Computed values

## intermetallic LaMg2GaSn (I4mm)
r2SCAN results
Sn-site Vzz: 10.6 ×10²¹ V/m²
electric field gradient asymmetry η at the tin nucleus: 0.00

## Pd5GeSi (P4/mmm)
r2SCAN results
Ge-site Vzz: -0.43 ×10²¹ V/m²
electric field gradient asymmetry η at the germanium nucleus: 0.00
magnitude of e²qQ/h at the Ge site: 2.06 MHz
highest NQR transition frequency for Ge: 0.343 MHz
Si-site Vzz: -0.33 ×10²¹ V/m²
electric field gradient asymmetry η at the silicon nucleus: 0.00

## La3CSb (P63/mmc)
r²SCAN+rVV10 results
Sb-site Vzz: 4.01 ×10²¹ V/m²
electric field gradient asymmetry η at the antimony nucleus: 0.00
magnitude of e²qQ/h at the Sb site: 52.6 MHz
highest NQR transition frequency for Sb: 15.8 MHz

## MgScCrS4 (Imma)
r2SCAN results
Mg-site Vzz: 0.119 ×10²¹ V/m²
electric field gradient asymmetry η at the magnesium nucleus: 1
magnitude of e²qQ/h at the Mg site: 0.574 MHz
highest NQR transition frequency for Mg: 0.152 MHz
Sc-site Vzz: 1.14 ×10²¹ V/m²
electric field gradient asymmetry η at the scandium nucleus: 0.25

## Ta2SiC (P63/mmc)
r2SCAN results
C-site Vzz: -0.06 ×10²¹ V/m²
electric field gradient asymmetry η at the carbon nucleus: 0.00

## Na2Sc2ThTe6 (sodium scandium thorium telluride) (C2/m)
r²SCAN+rVV10 results
Na-site Vzz: -0.099 ×10²¹ V/m²
electric field gradient asymmetry η at the sodium nucleus: 0.59
magnitude of e²qQ/h at the Na site: 0.248 MHz
highest NQR transition frequency for Na: 0.131 MHz
Sc-site Vzz: -0.39 ×10²¹ V/m²
electric field gradient asymmetry η at the scandium nucleus: 0.66

## intermetallic NbAu3 (P4/mmm)
r2SCAN results
Nb-site Vzz: 2.27 ×10²¹ V/m²
electric field gradient asymmetry η at the niobium nucleus: 0.00
magnitude of e²qQ/h at the Nb site: 17.5 MHz
highest NQR transition frequency for Nb: 2.92 MHz

## K2UTiS6 (potassium uranium titanium sulfide) (Cm)
r2SCAN results
K-site Vzz: -0.24 ×10²¹ V/m²
electric field gradient asymmetry η at the potassium nucleus: 0.22
magnitude of e²qQ/h at the K site: 0.350 MHz
highest NQR transition frequency for K: 0.176 MHz
Ti-site Vzz: -1.09 ×10²¹ V/m²
electric field gradient asymmetry η at the titanium nucleus: 0.82

## Cs2Li2CeSe4 (cesium lithium cerium selenide) (C2/m)
r²SCAN+rVV10 results
Cs-site Vzz: -6.40 ×10²¹ V/m²
electric field gradient asymmetry η at the cesium nucleus: 0.03
magnitude of e²qQ/h at the Cs site: 0.531 MHz
highest NQR transition frequency for Cs: 0.114 MHz
Li-site Vzz: -0.049 ×10²¹ V/m²
electric field gradient asymmetry η at the lithium nucleus: 0.80

## C7H6CuN5 (P21)
r²SCAN+rVV10 results
Cu-site Vzz: 3.87 ×10²¹ V/m²
electric field gradient asymmetry η at the copper nucleus: 0.38
magnitude of e²qQ/h at the Cu site: 20.6 MHz
highest NQR transition frequency for Cu: 10.5 MHz

## intermetallic Ag3ZnGa3 (P63/m)
r2SCAN results
Ag-site Vzz: -2.50 ×10²¹ V/m²
electric field gradient asymmetry η at the silver nucleus: 0.38
Zn-site Vzz: 0.64 ×10²¹ V/m²
electric field gradient asymmetry η at the zinc nucleus: 0.00
magnitude of e²qQ/h at the Zn site: 1.89 MHz
highest NQR transition frequency for Zn: 0.566 MHz

## intermetallic ZrTiPd4 (Cmcm)
r2SCAN results
Zr-site Vzz: 3.26 ×10²¹ V/m²
electric field gradient asymmetry η at the zirconium nucleus: 0.03
magnitude of e²qQ/h at the Zr site: 13.9 MHz
highest NQR transition frequency for Zr: 4.16 MHz
Ti-site Vzz: -1.96 ×10²¹ V/m²
electric field gradient asymmetry η at the titanium nucleus: 0.35